Calculated properties

With DFT-r2SCAN, we obtain for a SrGe/Si(110) Schottky junction an interface energy E_int of 0.636 J/m2. With DFT-r2SCAN, we obtain for a Be/GaAs(110) Schottky junction an interface energy E_int of 1.73 J/m2.